CuScCa2O6 (space group Fm-3m, no. 225) by MS-PBEl -> cell volume V (Z = 4) 470.7 Å³, volume per atom 11.77 Å³
RuCoZr2Si2 (space group C2/m, no. 12) by vdW-DF3-opt1 -> unit cell volume (Z = 2) 183.0 Å³, volume per atom 15.25 Å³
V2LiF6 (space group R3, no. 146) by r²SCAN -> unit-cell volume (hexagonal axes, 27 atoms) 312.4 Å³
NbLaCaBaO6 (space group I-4, no. 82) by MACE-MPA-0+D3(BJ) (machine-learned potential) -> unit cell volume (Z = 2) 306.3 Å³, volume per atom 15.32 Å³
Be5CaN4 (space group I-4, no. 82) by r²SCAN -> unit cell volume 153.4 Å³, number of atoms in the cell 20
Cu2AgNi (space group I-4m2, no. 119) by EAM (force field) -> cell volume (Z = 2) 106.5 Å³
PbSnAg2Br6 (space group Cm, no. 8) by GGA-PBEsol -> unit cell volume (Z = 2) 698.5 Å³, volume per atom 34.93 Å³
AsTeI (space group P21/m, no. 11) by r²SCAN+D4 -> conventional cell volume (Z = 2) 200.2 Å³, volume per atom 33.36 Å³